First-principles data

Crystal	Symmetry	Theory	Distance to the convex hull [meV per atom]	Mass density [g/cm³]
Cs2CoF4	I4/mmm	r²SCAN+U	0.0	5.04
Cs3Li2UBr9	P-3m1	r²SCAN+U	16	4.30